DFT results

Na2PbHfTe4 (space group P2/m) was studied in HSE06, where its calculated energy band gap equals 0.74 eV.
Within B3PW91, V2Se5 (space group Pmmn) is found to have a calculated energy band gap of 1.33 eV.